Simulation summary

According to r2SCAN+rVV10, (Bi2O3)0.205(TiO2)0.084(TeO2)0.711 glass (remark: a learned potential made the glass) has a Cahill-Pohl minimum thermal conductivity at 300 K of 0.52 W/(m K), a Cahill-Pohl minimum thermal conductivity at high temperature of 0.54 W/(m K), a longitudinal speed of sound of 2.95 km/s and a transverse speed of sound of 1.61 km/s. According to r2SCAN+rVV10, (ZnO)0.802(Ga2O3)0.15(In2O3)0.048 glass (remark: a learned potential made the glass) has a Cahill-Pohl minimum thermal conductivity at 300 K of 0.93 W/(m K), a Cahill-Pohl minimum thermal conductivity at high temperature of 1.0 W/(m K), a longitudinal speed of sound of 5.01 km/s and a transverse speed of sound of 2.47 km/s.